DFT results

1. monoclinic Ba2SrWSe6 (barium strontium tungsten selenide) in C2/m: GW (G0W0 from r²SCAN) (remark: doubtful) calculated lowest direct bandgap 0.720 eV